Calculated properties

* epsilon-Fe5Al8: r2SCAN modulus of elasticity in shear 55 GPa, Young's modulus E 145 GPa